Task: estimate the PET-MAD-S 1.6 (machine-learned potential) result for ordered W0.5Mo0.5N (C2/m).
Answer: volume of the conventional unit cell (24 atoms) 239.8 Å³

Task: estimate the DFT (r2SCAN) result for NdMn4Al8 (I4/mmm).
Answer: unit-cell volume (26 atoms) 412.4 Å³